CaAsP [Pm], absolute temperature 600 K
functional: DFT (r2SCAN)
median MFP of heat-carrying phonons: 11 nm
median phonon group velocity (heat-carrying modes): 2.6 km s⁻¹
median lifetime of heat-carrying phonons: 3.4 ps

Ga2BiSe4 [P4/nnc], absolute temperature 600 K
functional: r²SCAN+rVV10
median MFP of heat-carrying phonons: 27 nm
median phonon group velocity (heat-carrying modes): 1.6 km s⁻¹
median lifetime of heat-carrying phonons: 18 ps

GaCoLa2O6 [R-3], absolute temperature 600 K
functional: r²SCAN+U
median MFP of heat-carrying phonons: 1.4 nm
median phonon group velocity (heat-carrying modes): 2.5 km s⁻¹
median lifetime of heat-carrying phonons: 0.75 ps

Bi2ErO4Cl [P4/mmm], absolute temperature 300 K
functional: DFT (r2SCAN)
median MFP of heat-carrying phonons: 27 nm
median phonon group velocity (heat-carrying modes): 2.2 km s⁻¹
median lifetime of heat-carrying phonons: 12 ps

MoNbMg2O6 [R3], absolute temperature 300 K
functional: r²SCAN+U
median MFP of heat-carrying phonons: 52 nm
median phonon group velocity (heat-carrying modes): 3.9 km s⁻¹
median lifetime of heat-carrying phonons: 10 ps

Nd2MoO10Se2 [P-1], absolute temperature 300 K
functional: DFT (r2SCAN)
median MFP of heat-carrying phonons: 28 nm
median phonon group velocity (heat-carrying modes): 2.4 km s⁻¹
median lifetime of heat-carrying phonons: 11 ps

Ca3Li4Si2N6 [C2/m], absolute temperature 600 K
functional: DFT (r2SCAN)
median MFP of heat-carrying phonons: 3.1 nm
median phonon group velocity (heat-carrying modes): 3.6 km s⁻¹
median lifetime of heat-carrying phonons: 0.96 ps

InLa3S6 [P21212], absolute temperature 300 K
functional: DFT (r2SCAN)
median MFP of heat-carrying phonons: 16 nm
median phonon group velocity (heat-carrying modes): 2.0 km s⁻¹
median lifetime of heat-carrying phonons: 8.6 ps